First-principles data

When Hf4NiCu (space group P4/mmm, tetragonal) is calculated with DFT (r2SCAN), the ΔHf is -0.2 eV per atom.

We ran DFT (r2SCAN) on NiPt9Sn2 (space group P4/mmm) and found that its NN Ni–Pt separation is 2.73 Å, its dNN(Pt–Pt) is 2.73 Å and its NN Pt–Sn separation is 2.81 Å.

We ran DFT (r2SCAN) on V2MoO8 (space group C2/m, monoclinic) and found that its electric field gradient (EFG) Vzz at vanadium nuclei is 3.50 ×10²¹ V/m², its V quadrupolar asymmetry parameter ηQ is 0.29, its V quadrupolar coupling magnitude is 4.40 MHz, its frequency of the uppermost V NQR line is 0.934 MHz, its electric field gradient (EFG) Vzz at molybdenum nuclei is -6.51 ×10²¹ V/m² and its Mo quadrupolar asymmetry parameter ηQ is 0.57.

When Sr3AlO4F (space group I4/mcm, tetragonal) is calculated with DFT (r2SCAN), the energy above the convex hull is 0.0 meV atom⁻¹, the energy of cohesion is 5.71 eV per atom and the density is 4.86 g/cm³.

When neutral V_O in WO3 (tungstic oxide) (space group Pbcm, orthorhombic) (4d site (0.5, 0.74, 0.25), under O-rich conditions) is calculated with DFT (r2SCAN), the defect formation enthalpy ΔHf is 3.6 eV.

We ran r2SCAN+rVV10 on Ba2Pd4GeBi3 (space group P-4m2, tetragonal) and found that its Ba 5d partial density of states at the Fermi level per eV per Ba atom is 0.50, its Pd 4d partial density of states at the Fermi level per eV per Pd atom is 0.35, its Ge 4s partial density of states at the Fermi level per eV per Ge atom is 0.11, its Ge 4p partial density of states at the Fermi level per eV per Ge atom is 0.57, its Bi 6s partial density of states at the Fermi level per eV per Bi atom is 0.043 and its Bi 6p partial density of states at the Fermi level per eV per Bi atom is 0.63.

When Cs2TcI5Br (space group I4mm, tetragonal) is calculated with r2SCAN+rVV10, the Tc quadrupolar coupling magnitude is 2.71 MHz, the frequency of the uppermost Tc NQR line is 0.452 MHz, the electric field gradient (EFG) Vzz at bromine nuclei is 30.8 ×10²¹ V/m², the Br quadrupolar asymmetry parameter ηQ is 0.00, the Br quadrupolar coupling magnitude is 230 MHz and the frequency of the uppermost Br NQR line is 115 MHz.

When Fr2Na3Cl5 (space group C2/m) is calculated with hybrid DFT (HSE06), the ΔHf is -1.9 eV per atom.

We ran r2SCAN+rVV10 on a film of Pt3Te4(0001) on TiAlN2(001) [rock salt (100)] and found that its work per unit area to separate the interface into two free surfaces is 1.46 J/m^2, its shortest interatomic distance across the interface is 2.91 Å and its V_CPD is 3.14 eV.

When LaMg12 (space group I4/mmm, tetragonal) is calculated with DFT (r2SCAN) (remark: metallic, and in good metals electrons carry most of the heat), the bulk-to-shear modulus ratio is 1.30, the longitudinal acoustic velocity is 5.98 km s⁻¹, the vt is 3.69 km s⁻¹, the mean sound speed is 4.07 km s⁻¹, the Debye temperature TD is 419 K and the minimum phonon thermal conductivity is 0.89 W/mK.

We ran r2SCAN+rVV10 with HSE06 band edges on V_H in C14H14Cl2N4Zn (space group P21, monoclinic) (2a site (0.35, 0.9, 0.86), in equilibrium with the host's decomposition products) (remark: further charges may be stable) and found that its formation energy (charge +1, Fermi level at VBM) is 0.27 eV, its formation energy (charge 0, Fermi level at VBM) is 2.70 eV and its formation energy (charge -1, Fermi level at VBM) is 5.86 eV.

We ran MS2 on spinel LiTi2O4 and found that its theoretical band gap is 0.0 eV.

When Ca4YbO(BO3)3 (space group Cm, monoclinic) is calculated with r2SCAN shifted to the HSE06 gap, the long-wavelength refractive index is 1.63, the electronic dielectric constant is 2.65, the real refractive index (589 nm) is 1.64, the birefringence in the long-wavelength limit is 0.022, the optical birefringence at 589 nm is 0.021 and the νd is 86.

We ran DFT (r2SCAN) on Ag3Ge5P6 (space group I-43m, cubic) and found that its electronic dielectric constant is 15.7, its lattice contribution to the static dielectric constant is 2.34, its refr. index is 3.97, its optical anisotropy Δn is 0.000, its sub-bandgap reflectance is 0.357 and its high-frequency polarizability α∞ is 55.1 Å³ per formula unit.

When Ti3Ga2Sn (space group Cmmm) is calculated with DFT (r2SCAN), the B0 is 111 GPa.

When HfCu2Ga2 (space group P4/nmm) is calculated with DFT (r2SCAN), the gallium 4p occupation number per atom is 2.6 and the barycentre of the filled part of the Ga 4p band referenced to the Fermi energy is -3.43 eV.

We ran DFT (r2SCAN) on Sr2Pt4Ga3Bi (space group P-4m2, tetragonal) and found that its lightness (L*) is 84, its a* coordinate in CIELAB color space is 0.00, its b* coordinate in CIELAB colour space is 12 and its C* is 12.

We ran DFT (r2SCAN) on Sr2Zn2In (space group C2/c) and found that its C44 is 24.3 GPa, its C55 is 28.5 GPa, its C66 is 19.8 GPa, its C15 is -2.7 GPa, its C25 is 2.1 GPa and its C35 is -2.1 GPa.

We ran r2SCAN+U on Cu2NiO3 (space group Pmmn, orthorhombic) (evaluated at temperature T = 600 K) and found that its phonon frequency below which 50% of the heat is carried for a grain size of 100 nm is 104 cm-1 and its phonon frequency below which 90% of the heat is carried for a grain size of 100 nm is 263 cm-1.

We ran DFT (r2SCAN) on ScRh4Al3 (space group P4/mmm, tetragonal) and found that its plasma frequency ωp is 4.06 eV, its √⟨v_F²⟩ is 6.33 ×10⁵ m/s, its ρλ is 20.4 ×10⁻¹⁶ Ω m², its smallest principal plasma frequency is 3.88 eV, its maximum plasma frequency is 4.14 eV and its resistivity–mean free path product along the best axis is 18.8 ×10⁻¹⁶ Ω m².

We ran r2SCAN+rVV10 on wurtz-kesterite Ag2CdSnS4 (remark: without LO-TO splitting) and found that its highest phonon wavenumber at q = 0 (without LO–TO splitting) is 349 cm-1.

When BaSrS6 (space group Pc, monoclinic) (superlattice period 2 + 2) is calculated with DFT (r2SCAN), the atomic volume is 27 Å3/atom.

When Nb3V2W4 (space group P-3m1) is calculated with DFT (r2SCAN), the real relative permittivity (n² − k²) at 633 nm is -2.7 and the optical dielectric constant (imaginary part, 633 nm) is 26.

We ran rVV10 on half-Heusler HfNiSn (space group F-43m) and found that its theoretical band gap is 0.4 eV. In experiments on it, the band gap is 0.22 eV (half-Heusler, approximate, undoped).